potassium copper aluminum fluoride KCuAlF6 (space group Pnma), (001) face, K-terminated, with 3 F beneath, from the bulk band edges
functional: r²SCAN
surface ionisation energy: 6.02 eV

As4HgMgSi2(110) slab (space group I-4), As-terminated, with MgSi beneath, from the bulk band edges
functional: HSE
surface ionisation energy: 5.31 eV

Hf2PtSe3Te3, two-dimensional structure
functional: GGA-PBEsol
remark: doubtful
ionisation energy: 4.72 eV

Sn(PO4)(OH)·H2O (space group P21/c), (101) surface
functional: r²SCAN
surface ionisation energy: 6.73 eV

InAlN2 (space group I-42d), (101) surface, ending in half a plane of N over In, from the bulk band edges
functional: r²SCAN
surface ionisation energy: 4.85 eV

monoclinic Bi2O3(010) slab
functional: r²SCAN+rVV10
surface ionisation energy: 5.22 eV

magnesium tin oxide MgSn2O3 (space group Pnma), (100) face, O-terminated, with MgSn and Sn beneath, from the bulk band edges
functional: r²SCAN
surface ionisation energy: 4.89 eV

Fe6In4MnO18Sn(11-20) slab (space group P312)
functional: r²SCAN+U
surface ionisation energy: 5.40 eV

H2O5Sr3V2(103) slab (space group Immm), H-terminated, with O, Sr and VO beneath, from the bulk band edges
functional: HSE
surface ionisation energy: 4.29 eV

B2O9S2, neutral boron monovacancy in a sheet, 52 atoms per supercell
functional: HSE12s
remark: doubtful
ionisation energy: 9.66 eV

nickel rhenium oxide NiRe2O8 (space group C2/m), (11-1) face, O-terminated, with O and O beneath, from the bulk band edges
functional: HSE
surface ionisation energy: 9.10 eV

cesium gallium telluride CsGaTe2 (space group C2/c), (11-1) face, Cs-terminated, with Te and Cs2Te2 beneath, from the bulk band edges
functional: r²SCAN+rVV10
surface ionisation energy: 4.60 eV